Calculated properties

formula  symmetry  functional  result
pyrite-type GeO<sub>2</sub>  -  r²SCAN+SOC  cell volume V 103.4 Å³; number of formula units Z 4
Al<sub>2</sub>SiO<sub>5</sub>  #4  r²SCAN0  volume of the conventional unit cell 576.6 Å³; number of atoms in the cell 64
CsRbLiAlH<sub>6</sub>  #156  r²SCAN  cell volume (Z = 1) 155.0 Å³
La<sub>2</sub>YLuO<sub>6</sub>  #6  MACE-MPA-0+D3(BJ) (machine-learned potential)  volume of the unit cell 147.0 Å³; number of atoms in the cell 10
TaRu2  P63/mmc  HSE06  cell volume V (6 atoms) 88.81 Å³
Zr<sub>2</sub>Pd<sub>2</sub>Ag<sub>2</sub>InAl  #115  GGA-PBEsol  unit cell volume (8 atoms) 139.6 Å³
TiTaWSi6  P2  GGA-PBEsol  cell volume (Z = 1) 124.1 Å³
BeSi<sub>4</sub>O<sub>9</sub>  #66  HSE06  unit-cell volume 1315 Å³; number of atoms in the cell 112
Co<sub>3</sub>Al  #187  MACE-MPA-0 (machine-learned potential)  unit cell volume (Z = 1) 46.76 Å³
Cd₄SSeTe₂  R3m, #160  GGA-PBE  unit-cell volume (hexagonal axes) 768.7 Å³; number of formula units Z 3; volume per atom 32.03 Å³
NaBC<sub>3</sub>  #65  r²SCAN  volume of the conventional unit cell (Z = 4) 207.0 Å³
NbPt<sub>2</sub>Se<sub>4</sub>Te<sub>2</sub>  #12  rVV10  volume of the conventional unit cell 451.2 Å³; number of formula units Z 2
La2CuNiO5  P2/c  r²SCAN+U  cell volume V (18 atoms) 234.5 Å³; volume per atom 13.03 Å³
PbSn<sub>5</sub>Se<sub>6</sub>  #12  GGA-PBEsol  conventional cell volume (Z = 2) 639.2 Å³
HfAg<sub>7</sub>Au  #44  MACE-MPA-0 (machine-learned potential)  unit cell volume (18 atoms) 328.9 Å³
CGe6Si  P3m1  GFN1-xTB (tight binding)  volume of the conventional unit cell (Z = 1) 168.9 Å³
AlN  #216  LAK  unit cell volume (Z = 4) 84.05 Å³
TiCo<sub>4</sub>Au  #216  GGA-PBEsol  unit cell volume (Z = 4) 294.5 Å³; volume per atom 12.27 Å³
BaZnAsH  #156  AM05  volume of the conventional unit cell 81.01 Å³; number of atoms in the cell 4
FrInSn  #129  r²SCAN  unit cell volume 239.3 Å³; number of atoms in the cell 6
MgAgSb  #216  LDA  unit cell volume 261.1 Å³; number of formula units Z 4; volume per atom 21.76 Å³
CsTlOs<sub>4</sub>O<sub>12</sub>  #119  r²SCAN  conventional cell volume (36 atoms) 516.4 Å³; volume per atom 14.35 Å³
SnBiSe<sub>3</sub>  #148  r²SCAN+rVV10  conventional cell volume (hexagonal axes) 881.7 Å³; number of formula units Z 6; volume per atom 29.39 Å³
MgHgZnSe3  P3m1  HSE06  cell volume 157.7 Å³; number of atoms in the cell 6